Computed values

formula & symmetry & system & functional & surface energy [J m-2] \\
\hline
monoclinic Sr3WO6 (tristrontium tungstate) & P2_1/c & (10-1) surface, outermost layer O, subsurface O, O and Sr & r²SCAN & 1.00 \\
hexagonal Er3CuSnS7 (erbium copper tin sulfide) & P6_3 & (11-20) surface, outermost layer Er, subsurface Er and 3 S & r²SCAN & 0.78 \\
MnFeSn4 & I422 & (312) surface & r²SCAN & 0.80 \\
NbO-type molybdenum mononitride(110) surface & - & outermost layer half a plane of Mo2N2, subsurface MoN & r²SCAN & 1.92 \\